1. Ca4AuCu (space group I422): SOGGA11 unit cell volume (12 atoms) 382.9 Å³, volume per atom 31.91 Å³
2. Cu (space group Fm-3m): PET-OMAD-S (machine-learned potential) unit cell volume (4 atoms) 45.28 Å³, volume per atom 11.32 Å³
3. InN (space group P-6m2): PET-OMAD-S (machine-learned potential) unit cell volume (2 atoms) 26.13 Å³, volume per atom 13.06 Å³
4. B-type Nd2O3 (space group C2/m): DFT (PBEsol) unit cell volume 463.5 Å³, number of formula units Z 6
5. Ge7C (space group P3m1): PET-OMat-S (machine-learned potential) unit cell volume (8 atoms) 167.0 Å³
6. ordered chalcopyrite ZnSnP$_2$: r2SCAN meta-GGA unit cell volume 361.0 Å³, number of formula units Z 4
7. Mo$_2$AsN (space group P-6m2): PET-OMAD-S (machine-learned potential) unit cell volume (Z = 1) 50.47 Å³, volume per atom 12.62 Å³
8. Ag$_4$Cl$_2$IBr (space group C2): DFT (PBEsol) unit cell volume 450.7 Å³, number of formula units Z 2
9. ZrTiSi$_2$ (space group Pmn2$_1$): DFT (PBE) unit cell volume 130.8 Å³, number of formula units Z 2
10. AgNi$_4$O$_5$ (space group C2/m): r2SCAN meta-GGA unit cell volume (20 atoms) 193.0 Å³
11. NbZrN$_2$ (space group P-6m2): r2SCAN meta-GGA unit cell volume 46.13 Å³, number of atoms in the cell 4
12. Na$_2$YScSe$_3$S (space group Pm): r2SCAN meta-GGA unit cell volume (8 atoms) 188.6 Å³
13. CsRbSnClI$_5$ (space group Imm2): DFT (PBEsol) unit cell volume (Z = 2) 740.1 Å³
14. NiSiO$_3$ (space group R-3): r²SCAN+U unit cell volume (hexagonal axes) 262.2 Å³, number of atoms in the cell 30, volume per atom 8.740 Å³
15. PbHgSeTe (space group R3m): PET-OMAD-S (machine-learned potential) unit cell volume (hexagonal axes) 443.0 Å³, number of atoms in the cell 12, volume per atom 36.92 Å³
16. BaCeN$_2$ (space group Cm): r2SCAN meta-GGA unit cell volume 149.8 Å³, number of atoms in the cell 8